Computed values

crystal  space group  method  result  observed
ScFeRbF6  C2, No. 5  r²SCAN+U  energy above hull 46 meV/atom; density 3.14 g/cm³  -
SnBa3O5  I4/mcm, No. 140  r2SCAN  energy above hull 111 meV/atom; cohesive energy 5.15 eV/atom; density 6.10 g/cm³; formation energy with spin-orbit coupling -2.532 eV/atom  -
lead telluride  P63/mmc, No. 194  r²SCAN+rVV10  energy above hull 110 meV/atom; cohesive energy 3.18 eV/atom; density 8.08 g/cm³; formation energy with spin-orbit coupling -0.299 eV/atom  PbTe (B1, Fm-3m): formation enthalpy = -73.2 kJ/mol, or -0.379 eV/atom (298 K); PbTe (Fm-3m): cohesive energy = 465 kJ/mol (heats of formation), density = 8.16 g/cm³ (300 K)
ScSr2F7  P21/c, No. 14  r2SCAN  energy above hull 0.0 meV/atom; cohesive energy 5.65 eV/atom; density 4.31 g/cm³  -
Ti3O5(SeO3)  P1  r2SCAN  energy above hull 102 meV/atom; cohesive energy 5.86 eV/atom; density 3.74 g/cm³  -
C8H8Br2CoN2S2  C2/c  r²SCAN+rVV10  energy above hull 226 meV/atom; cohesive energy 4.68 eV/atom; density 2.33 g/cm³  -
Cs2NiWS4  Fddd  r²SCAN+rVV10  energy above hull 0.0 meV/atom; cohesive energy 4.49 eV/atom; density 4.65 g/cm³; formation energy with spin-orbit coupling -1.083 eV/atom  -
ordered Na1.5Li0.5ZrS3  C2/m, No. 12  r2SCAN  energy above hull 0.0 meV/atom; cohesive energy 4.55 eV/atom; density 3.07 g/cm³  -
Nb2Zr6O17  C2, No. 5  r2SCAN  energy above hull 20 meV/atom; cohesive energy 7.30 eV/atom; density 6.18 g/cm³  -
K2NbBr6  P21/c  r²SCAN+rVV10  energy above hull 0.0 meV/atom; cohesive energy 3.44 eV/atom; density 3.84 g/cm³  -
OsAg3Cl8  C222, No. 21  r²SCAN+rVV10  energy above hull 39 meV/atom; cohesive energy 3.04 eV/atom; density 4.48 g/cm³; formation energy with spin-orbit coupling -0.657 eV/atom  -
C8H8N4O2  P-1, No. 2  r²SCAN+rVV10  energy above hull 235 meV/atom; cohesive energy 4.97 eV/atom; density 1.67 g/cm³  -